[HSE06] CsCeS2 (space group P63/mmc): computed VBM–CBM gap = 2.86 eV
[LDA] SnZnSe2 (tin zinc selenide), two-dimensional (2D) nanosheet, +1.2% biaxial strain in its plane: computed VBM–CBM gap = 1.14 eV
[HSE06] Hf4MnRh3 intermetallic (space group P4/mmm, no. 123), +2.4% uniaxial strain along [110]: computed VBM–CBM gap = 0.00 eV
[rSCAN] CsRbAuP (space group Ama2): computed VBM–CBM gap = 1.20 eV
[rVV10] CrF6 (chromium fluoride) (space group R-3, no. 148): computed VBM–CBM gap = 1.76 eV
[HSE06] KNiFe2Br8 (potassium nickel iron bromide) (space group P1, no. 1): computed VBM–CBM gap = 1.46 eV
[PBEsol] Cu4Sn2SeSTe4 (space group Cm, no. 8), on the lattice of Cu4Ge2SeSTe4: computed VBM–CBM gap = 0.00 eV
[r²SCAN] CsHS (space group I4/m): computed VBM–CBM gap = 3.90 eV
[HSE06] NbFeNiGa intermetallic (space group I-4m2, no. 119): computed VBM–CBM gap = 0.00 eV
[r²SCAN] La8Cu2Au (space group C2/m): computed VBM–CBM gap = 0.00 eV
[HSE06] CuAl(Te1−xSex)2 (x = 0.75) (space group I-42d, no. 122), statistically disordered mixed crystal: computed VBM–CBM gap = 2.12 eV
[HSE06] Bi2ScAlO6 (bismuth scandium aluminum oxide) (space group P21/c, no. 14): computed VBM–CBM gap = 3.72 eV
[r²SCAN] HfMnP (space group Pnma): computed VBM–CBM gap = 0.00 eV
[MS-PBEl] In4SSe3Te2 (space group R3m, no. 160): computed VBM–CBM gap = 0.00 eV
[GW (G0W0@r2SCAN)] In(IO3)3 (space group R-3): computed VBM–CBM gap = 5.18 eV
[r2SCAN+rVV10] Pb4MgSe5 (lead magnesium selenide) (space group R-3m, no. 166): computed VBM–CBM gap = 0.49 eV
[HSE06] NaCeScCl6 (sodium cerium scandium chloride) (space group C2/c, no. 15): computed VBM–CBM gap = 1.39 eV
[r²SCAN] LaMg9Pd3 (space group C2/m): computed VBM–CBM gap = 0.00 eV
[PBE0] Hf4Te3SeH4I4 (space group R3m, no. 160): computed VBM–CBM gap = 2.78 eV
[r2SCAN+D3(BJ)] Te4As3PS2 (space group Cm, no. 8): computed VBM–CBM gap = 0.63 eV
[HSEsol] CeMnSi (space group P4/nmm): computed VBM–CBM gap = 0.00 eV
[HSE06] Ba2LuO4 (space group I4/mmm): computed VBM–CBM gap = 0.22 eV
[HSE06] YTeF (space group P63mc, no. 186), on the lattice of YSeF: computed VBM–CBM gap = 2.34 eV
[HSE06] BeZn3Se4 (space group I-42m): computed VBM–CBM gap = 2.93 eV
[HSE06] Ca(OH)Cl·4H2O (space group P-1, no. 2): computed VBM–CBM gap = 6.29 eV
[HSE06] YSc2In2N5 (yttrium scandium indium nitride) (space group R-3m, no. 166): computed VBM–CBM gap = 2.44 eV
[HSE06] Li4CaLa2Al2N6 (space group C2/m, no. 12): computed VBM–CBM gap = 3.02 eV
[HSE06] KGeF6 (space group R-3m, no. 166): computed VBM–CBM gap = 0.00 eV
[TASK] BiTe2 (bismuth telluride) (space group P-1, no. 2): computed VBM–CBM gap = 0.40 eV
[HSE06 with spin-orbit coupling] GeSe (space group Cmcm, no. 63): computed VBM–CBM gap = 0.34 eV; vs observed: GeSe (orthorhombic distorted rocksalt, Pnma): band gap 1.1 eV
[r2SCAN+rVV10] C20H30Li2N2O12 (space group P-1, no. 2): computed VBM–CBM gap = 2.39 eV
[HSEsol] α-As (remark: it relaxed far from the starting structure): computed VBM–CBM gap = 0.70 eV; vs observed: As (amorphous): band gap 1.18 eV (300 K)